DFT results

r2SCAN predicts that orthorhombic Rh3B (Cmcm) has a total magnetic moment per formula unit of 1.2 μB. PBE+U gives tetragonal Na2SrV2O7 (I4/mmm) a total magnetic moment per formula unit of 0.00 μB. PBE gives cubic TlCdF3 a total magnetic moment per formula unit of 0.00 μB. r2SCAN predicts that Zr4Mn3Rh (Pmmm) has a total magnetic moment per formula unit of 6.9 μB. r2SCAN predicts that monoclinic K2U2O7 (P2_1/c) has a total magnetic moment per formula unit of 0.00 μB. r2SCAN gives Sc8CoAg2 (C2/m) a total magnetic moment per formula unit of 0.89 μB. r2SCAN predicts that NbRh4Sb (I4/mmm) has a total magnetic moment per formula unit of 0.00 μB. r2SCAN+U gives rhombohedral MnTi2GeO6 (R3) a total magnetic moment per formula unit of 0.00 μB. r2SCAN predicts that tetragonal AgCuGa2Se4 (I-4) has a total magnetic moment per formula unit of 0.00 μB. r2SCAN gives Ti3Cd5B4 (P-6m2) a total magnetic moment per formula unit of 0.00 μB. PBE predicts that cubic LiCr2Te4 (Fd-3m) has a total magnetic moment per formula unit of 5.29 μB. PBE gives MgPd2Sb (Fm-3m) a total magnetic moment per formula unit of 0.00 μB. r2SCAN+U predicts that orthorhombic Cu2F3 (Imm2) has a total magnetic moment per formula unit of 1.0 μB. r2SCAN+rVV10 gives defect chalcopyrite CdGa2S4 a total magnetic moment per formula unit of 0.00 μB. r2SCAN gives triclinic HfMn11B (P1) a total magnetic moment per formula unit of 3.37 μB. PBE predicts that orthorhombic BaAu2SnSe4 (I222) has a total magnetic moment per formula unit of 0.00 μB.